Task: estimate the DFT-PBEsol result for zinc-blende beryllium selenide.
Answer: volume of the unit cell 135.9 Å³ and number of formula units Z 4